Calculations on Ti4N5 (space group #87) with DFT-PBEsol (remark: doubtful: two programs disagree under PBEsol) yield an extinction coefficient κ (λ = 589 nm) of 2.030.